{"formula": "YIr2", "sg": "P6_3/mmc", "xc": "r2SCAN", "density of states at the Fermi level with spin-orbit coupling [per eV per atom]": 0.23, "cohesive energy E_c including the spin-orbit interaction [eV atom⁻¹]": 6.50}
{"formula": "ZnGe", "sg": "P-1", "case": "at the lattice parameters of AlGe", "xc": "HSE06", "N(E) within ~0.2 eV of E_F [states/eV per atom]": 0.439, "average Fermi velocity [10⁵ m/s]": 7.769}
{"formula": "Bi2InTe4", "sg": "R-3m", "xc": "r²SCAN+rVV10", "exfoliation energy [meV/Å²]": 20.8, "energy per atom required to isolate a layer from the bulk [meV/atom]": 49, "N(E_F) of the monolayer [per eV per atom]": 0.47, "monolayer work function [eV]": 4.77, "vertical distance between the top and bottom atoms of a layer [Å]": 11.28}
{"formula": "Cu4AuZn8", "sg": "I4/mmm", "xc": "r2SCAN", "reflectivity for light of wavelength 450 nm [%]": 77, "reflectivity for light of wavelength 550 nm [%]": 75, "reflectivity for light of wavelength 633 nm [%]": 75, "reflectivity for light of wavelength 650 nm [%]": 75}
{"formula": "BaCaRuAlO6", "sg": "F-43m", "xc": "rVV10", "remark": "not the ground state", "N(E) within ~0.2 eV of E_F [states/eV per atom]": 0.164, "near-E_F spin polarization [%]": 42.96, "largest atomic spin magnetic moment [Bohr magnetons]": 1.841}
{"formula": "CoAl(110)/LiCl(001) interface", "xc": "r²SCAN+rVV10", "remark": "this method failed a lab check: a work of adhesion's change between two substrates", "work of separation (WoS) [J/m2]": 0.26, "adhesion work (no more than twice the surface energy of the metal) [J/m2]": 0.26, "contact angle (CA) [degrees]": 155}
{"formula": "K2Na3SiP3", "sg": "Pnma", "case": "(101) surface, ending in Na over P", "xc": "r²SCAN+rVV10", "change in distance of the outermost Na atoms from the slab midplane on relaxation [Å]": 0.07}
{"formula": "Ti2Cd", "sg": "I4/mmm", "xc": "r2SCAN", "unscreened free-carrier plasma energy ħω_p [eV]": 3.28, "minimum unscreened plasma energy over polarizations [eV]": 3.04, "lowest plasmon excitation energy [eV]": 12.38, "opaque-surface solar absorptance α_sol [%]": 40, "visible light transmittance of a 10 nm film [%]": 18, "width of the hyperbolic frequency range [eV]": 0.00}
{"formula": "rock-salt MgO", "case": "B–Li defect pair (B_Mg–Li_Mg)", "xc": "HSE06", "complex binding energy for (B_Mg–Li_Mg)^{•} from B_Mg^{•} + Li_Mg^{×} (positive means attraction) [eV]": 0.89, "complex binding energy for (B_Mg–Li_Mg)^{×} from B_Mg^{•} + Li_Mg′ (positive means attraction) [eV]": 1.01, "complex binding energy for (B_Mg–Li_Mg)′ from B_Mg^{×} + Li_Mg′ (positive means attraction) [eV]": 0.33}
{"formula": "TaV3Mo8", "sg": "Cmmm", "xc": "r2SCAN", "remark": "metallic, and in good metals electrons carry most of the heat", "ratio of bulk to shear moduli (K/G)": 2.56, "compressional wave velocity [km/s]": 6.14, "transverse sound velocity [km/s]": 3.11, "average elastic wave velocity v_m [km/s]": 3.49, "Debye temperature [K]": 419, "glass limit of κ_lat [W/m·K]": 1.1}
{"formula": "CdSiP2", "sg": "I-42d", "case": "P vacancy, in the growth that favours it most", "xc": "r²SCAN with HSE06 band edges", "remark": "further charges may be stable", "charge-state +3 formation energy (E_F at the VB maximum) [eV]": 1.09, "charge-state +2 formation energy (E_F at the VB maximum) [eV]": 1.36, "charge-state +1 formation energy (E_F at the VB maximum) [eV]": 1.60, "charge-state 0 formation energy (E_F at the VB maximum) [eV]": 2.43, "charge-state -1 formation energy (E_F at the VB maximum) [eV]": 3.50, "charge-state -2 formation energy (E_F at the VB maximum) [eV]": 5.61}
{"formula": "melt-quenched amorphous O0.6Sc0.4", "case": "Cl interstitial (Cl_i), mean across sites", "xc": "HSE06", "remark": "this method failed its lab check; a learned potential made the glass", "U_eff (q = 0) [eV]": -1.03}
{"formula": "AgMnIn2Se4", "sg": "Fmm2", "xc": "r²SCAN+rVV10", "shear modulus [GPa]": 11.7, "modulus of elasticity [GPa]": 32.1, "Poisson's ratio": 0.37, "theoretical density [g cm⁻³]": 5.38, "bulk modulus (K) [GPa]": 34.5, "A_U": 2.8}
{"formula": "La3BeSbS7", "sg": "P63", "xc": "r2SCAN", "vibrational contribution to the free energy at 50 K [meV/atom]": 35, "vibrational contribution to the free energy at 100 K [meV/atom]": 31, "vibrational contribution to the free energy at 200 K [meV/atom]": 13, "vibrational contribution to the free energy at 298 K [meV/atom]": -15, "vibrational contribution to the free energy at 600 K [meV/atom]": -145, "vibrational contribution to the free energy at 1000 K [meV/atom]": -376}
{"formula": "C10H10N2S6Zn", "sg": "C2/c", "xc": "r²SCAN+rVV10", "calculated direct gap E_g^dir [eV]": 2.50}
{"formula": "Ta2Li", "sg": "P2_1/m", "case": "P = 15 GPa", "xc": "CHGNet 0.3.0 (machine-learned potential)", "remark": "doubtful: it relaxed to a cell whose proportions differ from the given one's by over 8%", "softest optical mode frequency at q = 0 (negative if unstable) [cm⁻¹]": 58.51}
{"formula": "BaGd2ZnO5", "sg": "Pnma", "xc": "r2SCAN", "energy above the ground-state hull [meV/atom]": 0.0, "cohesive energy [eV atom⁻¹]": 5.95, "theoretical density [g cm⁻³]": 7.71}
{"formula": "Rb2NaCo(CN)6", "sg": "P2_1/c", "xc": "r2SCAN", "average net Bader charge per Rb atom [e]": 0.90, "average net Bader charge per Na atom [e]": 0.90, "average net Bader charge per Co atom [e]": 1.01, "average net Bader charge per C atom [e]": 0.85, "average net Bader charge per N atom [e]": -1.47}
{"formula": "C8H12N6O3", "sg": "P-1", "xc": "r²SCAN+rVV10", "energy above the ground-state hull [meV/atom]": 154, "cohesive energy [eV atom⁻¹]": 4.70, "theoretical density [g cm⁻³]": 1.59}
{"formula": "Cu3ZrSe4", "sg": "Amm2", "xc": "r2SCAN", "ε′(633 nm)": 8.6, "imaginary part of the dielectric function at 633 nm": 12}
{"formula": "Na2LiVBr6", "sg": "R3", "xc": "r²SCAN+U+rVV10", "N_v at 300 K [cm⁻³]": 5.1e+20, "splitting between the top valence band and the next same-spin band [eV]": 0.01, "E_VBM − E_VBM(opposite spin) [eV]": 0.29}
{"formula": "Cs2NaGdI6", "sg": "Fm-3m", "xc": "r²SCAN+rVV10", "magnetic moment [μ_B/atom]": 0.70}
{"formula": "In3Ga4Sb7", "sg": "P1", "xc": "LDA", "calculated gap between the highest occupied and lowest unoccupied levels [eV]": 0.000}
{"formula": "Au2AgAl", "sg": "P4/mmm", "case": "neutral antisite Al on the Au sublattice (Al_Au), 32-atom cell, chemical potentials of the pure elements", "xc": "SCAN+rVV10", "remark": "doubtful: it includes the strain energy of another functional's geometry", "E_form [eV]": 0.30}